Calculations on Cd2P2Se6 [R-3] with r2SCAN+rVV10 yield a conventional cell volume (hexagonal axes, Z = 3) of 744.3 Å³. Calculations on rhombohedral GaAlNAs [No. 160] with PET-OMat-S (machine-learned potential) yield a cell volume (hexagonal axes, 12 atoms) of 197.9 Å³.